First-principles data

[r2SCAN] Nb2VGe2 in P4/mbm: formation energy = -0.43 eV per atom
[revPBE] bunsenite (NiO): bulk modulus = 179 GPa [measured: bulk modulus = 199 GPa (bunsenite, isothermal, XRD compression)]